{"compound": "La3UO6Cl3", "space_group": "P63/m, hexagonal", "method": "r2SCAN", "ratio of bulk modulus to shear modulus": 2.01, "longitudinal elastic wave velocity (vl) [km s⁻¹]": 4.66, "transverse sound velocity [km s⁻¹]": 2.55, "Debye-averaged speed of sound [km s⁻¹]": 2.84, "Debye temperature θD [K]": 328, "κph,min [W/(m K)]": 0.82}
{"compound": "Ba(PF6)F", "space_group": "P-1, triclinic", "method": "r2SCAN", "mean ε∞": 2.10, "⟨ε_static⟩": 7.0, "average polar phonon energy [meV]": 34, "mean energy of the phonon modes ⟨Eph⟩ [meV]": 45}